Computed values

crystal; symmetry; theory; Ir-projected mean phonon frequency [1/cm]; Sb-projected mean phonon frequency [1/cm]; P-projected mean phonon frequency [1/cm]
IrSbP; P21/c; r²SCAN; 156; 165; 355